{"formula": "LaPd9Cu3", "sg": "C2/m", "xc": "r2SCAN meta-GGA", "reflectance (450 nm) [%]": 53, "reflectance (550 nm) [%]": 54, "reflectance (633 nm) [%]": 56, "reflectance (650 nm) [%]": 57}
{"formula": "LaPd₉Zr₂", "sg": "P4/mmm", "xc": "r2SCAN meta-GGA", "reflectance (450 nm) [%]": 62, "reflectance (550 nm) [%]": 62, "reflectance (633 nm) [%]": 58, "reflectance (650 nm) [%]": 57}
{"formula": "Bi₄C₃Y₁₀", "sg": "I4/mmm", "xc": "r2SCAN+rVV10", "reflectance (450 nm) [%]": 36, "reflectance (550 nm) [%]": 27, "reflectance (633 nm) [%]": 29, "reflectance (650 nm) [%]": 30}
{"formula": "Al₃PtSc₃Si₂", "sg": "P6̄2m", "xc": "r2SCAN meta-GGA", "reflectance (450 nm) [%]": 50, "reflectance (550 nm) [%]": 54, "reflectance (633 nm) [%]": 49, "reflectance (650 nm) [%]": 49}
{"formula": "Ca2Ag2Sn", "sg": "P4/mbm", "xc": "r2SCAN meta-GGA", "reflectance (450 nm) [%]": 56, "reflectance (550 nm) [%]": 56, "reflectance (633 nm) [%]": 61, "reflectance (650 nm) [%]": 63}
{"formula": "Ba₃Ge₄Sn₂", "sg": "C2/m", "xc": "r2SCAN meta-GGA", "reflectance (450 nm) [%]": 50, "reflectance (550 nm) [%]": 47, "reflectance (633 nm) [%]": 47, "reflectance (650 nm) [%]": 47}
{"formula": "B₄IrRh₅", "sg": "C2/m", "xc": "r2SCAN meta-GGA", "reflectance (450 nm) [%]": 45, "reflectance (550 nm) [%]": 51, "reflectance (633 nm) [%]": 58, "reflectance (650 nm) [%]": 59}
{"formula": "PdSiSr", "sg": "P2₁/c", "xc": "r2SCAN meta-GGA", "reflectance (450 nm) [%]": 46, "reflectance (550 nm) [%]": 52, "reflectance (633 nm) [%]": 54, "reflectance (650 nm) [%]": 55}
{"formula": "LaPt₄Sr", "sg": "F4̄3m", "xc": "r2SCAN meta-GGA", "reflectance (450 nm) [%]": 46, "reflectance (550 nm) [%]": 59, "reflectance (633 nm) [%]": 63, "reflectance (650 nm) [%]": 62}
{"formula": "AlCuPd₄", "sg": "C2/m", "xc": "r2SCAN meta-GGA", "reflectance (450 nm) [%]": 53, "reflectance (550 nm) [%]": 60, "reflectance (633 nm) [%]": 63, "reflectance (650 nm) [%]": 64}
{"formula": "CoNiSi₄Y₂", "sg": "Amm2", "xc": "r2SCAN meta-GGA", "reflectance (450 nm) [%]": 43, "reflectance (550 nm) [%]": 47, "reflectance (633 nm) [%]": 45, "reflectance (650 nm) [%]": 44}
{"formula": "AuNaTe", "sg": "P6₃/mmc", "xc": "r2SCAN+rVV10", "reflectance (450 nm) [%]": 32, "reflectance (550 nm) [%]": 28, "reflectance (633 nm) [%]": 27, "reflectance (650 nm) [%]": 27}